formula & space group & functional & unit cell volume (16 atoms) [Å³] \\
\hline
LiGeON & Pnma & DFT-r2SCAN & 175.4 \\